Simulation summary

crystal & space group & method & wire-grid polarisation extinction ratio for 248 nm light [dB] & wire-grid polarizer transmittance at 248 nm [%] \\
\hline
Fe3Co4Ge2 & P-3m1 & Meep, on r2SCAN & 26.9 & 44 \\